Computed values

r2SCAN gives Mg2FeGeO6 [Cc] a density of 4.15 g/cm³, an energy above competing phases of 74 meV/atom and a cohesive energy of 5.05 eV/atom.